{"compound": "TbO(NO3)", "space_group": "Aem2", "method": "r2SCAN", "unit-cell volume (Z = 4) [Å³]": 304.3}
{"compound": "Ruddlesden-Popper Sr2HfO4", "space_group": "I4/mmm", "method": "HSE06", "unit-cell volume [Å³]": 211.8, "number of atoms in the cell": 14, "volume per atom [Å³]": 15.13}
{"compound": "ordered Cd0.125Hg0.125Zn0.75Se", "space_group": "Cm", "method": "SevenNet-0 (machine-learned potential)", "unit-cell volume [Å³]": 807.9, "number of atoms in the cell": 32}
{"compound": "KZn4(BO3)3", "space_group": "P2/c", "method": "r2SCAN", "unit-cell volume [Å³]": 429.8, "number of atoms in the cell": 34, "volume per atom [Å³]": 12.64}
{"compound": "P4 Ta3 Ti1", "space_group": "Pm-3m", "method": "rSCAN", "unit-cell volume (Z = 1) [Å³]": 127.0}
{"compound": "Hf3 Ru1 Zn2", "space_group": "P4/mmm", "method": "r2SCAN", "unit-cell volume (6 atoms) [Å³]": 104.3}
{"compound": "Ge4 Li9", "space_group": "Cmcm", "method": "r2SCAN", "unit-cell volume (Z = 4) [Å³]": 805.0}
{"compound": "Mg1 O2 Zn1", "space_group": "P-4m2", "method": "r2SCAN", "unit-cell volume [Å³]": 47.20, "number of formula units Z": 1}
{"compound": "C1 Na6 Te1", "space_group": "P-6m2", "method": "PBEsol", "unit-cell volume (8 atoms) [Å³]": 200.2}
{"compound": "Br1 I1 Si1 Y2", "space_group": "P3m1", "method": "r2SCAN+rVV10", "unit-cell volume (5 atoms) [Å³]": 152.7}
{"compound": "Mo4 S1 Se1 Te6", "space_group": "P3m1", "method": "LDA", "unit-cell volume [Å³]": 265.9, "number of formula units Z": 1, "volume per atom [Å³]": 22.16}
{"compound": "Zn5In2S8", "space_group": "I-4m2", "method": "r2SCAN", "unit-cell volume [Å³]": 648.0, "number of atoms in the cell": 30}
{"compound": "Au1 P1 Rb1", "space_group": "C2/m", "method": "r2SCAN+rVV10", "unit-cell volume (12 atoms) [Å³]": 320.4}
{"compound": "Cl2 Nb2 O7 Pr2", "space_group": "C2/m", "method": "r2SCAN", "unit-cell volume (Z = 2) [Å³]": 387.9}
{"compound": "In2GaAlAs2N2", "space_group": "Pm", "method": "LDA", "unit-cell volume (8 atoms) [Å³]": 145.0}
{"compound": "LiOH·H2O", "space_group": "C2/m", "method": "r2SCAN", "unit-cell volume [Å³]": 179.5, "number of atoms in the cell": 24}
{"compound": "Bi1 Lu1 O6 Sr2", "space_group": "C2/m", "method": "PET-OMat-S (machine-learned potential)", "unit-cell volume [Å³]": 299.5, "number of atoms in the cell": 20}
{"compound": "Ca2 H6 Mg1", "space_group": "P-3m1", "method": "PBEsol+D3(BJ)", "unit-cell volume (Z = 1) [Å³]": 87.31, "volume per atom [Å³]": 9.701}
{"compound": "pyrochlore Lu2Ru2O7", "method": "MACE-MPA-0 (machine-learned potential)", "unit-cell volume [Å³]": 1038, "number of atoms in the cell": 88}
{"compound": "ErTaO4", "space_group": "C2/c", "method": "r2SCAN", "unit-cell volume [Å³]": 287.5, "number of atoms in the cell": 24}
{"compound": "ordered GeS0.75Te0.25", "space_group": "Amm2", "method": "PBEsol", "unit-cell volume (16 atoms) [Å³]": 338.4}
{"compound": "Ni3 Ru2 Si10", "space_group": "I4/mmm", "method": "LDA", "unit-cell volume [Å³]": 405.5, "number of formula units Z": 2}
{"compound": "BaPd2GeAs", "space_group": "I4/mmm", "method": "r2SCAN+rVV10", "unit-cell volume (Z = 4) [Å³]": 414.6}
{"compound": "vacancy-ordered double perovskite Rb2SnCl6", "method": "BLYP", "unit-cell volume (36 atoms) [Å³]": 1211, "volume per atom [Å³]": 33.63}
{"compound": "V(NH3)O2F", "space_group": "Pc", "method": "r2SCAN+D4", "unit-cell volume (Z = 2) [Å³]": 140.3}
{"compound": "Hf2 O3 S5 Sn2", "space_group": "Cm", "method": "SevenNet-l3i5 (machine-learned potential)", "unit-cell volume [Å³]": 458.8, "number of atoms in the cell": 24}
{"compound": "AuInTe2", "space_group": "I-42d", "method": "PET-OMat-S (machine-learned potential)", "unit-cell volume (16 atoms) [Å³]": 552.2}
{"compound": "Tm3SiN", "space_group": "Imma", "method": "r2SCAN", "unit-cell volume [Å³]": 387.8, "number of formula units Z": 4}
{"compound": "Al1 Co2 Ni1", "space_group": "P4/mmm", "method": "HSE06", "unit-cell volume (4 atoms) [Å³]": 46.85, "volume per atom [Å³]": 11.71}
{"compound": "Al1 Au1 Mg1 Pt1", "space_group": "F-43m", "method": "PBEsol", "unit-cell volume [Å³]": 248.6, "number of formula units Z": 4}
{"compound": "A15 Mo3Ge", "method": "LAK", "unit-cell volume (Z = 2) [Å³]": 125.0}
{"compound": "O16 Sn7 Ta1", "space_group": "C2", "method": "r2SCANh", "unit-cell volume (Z = 2) [Å³]": 573.1}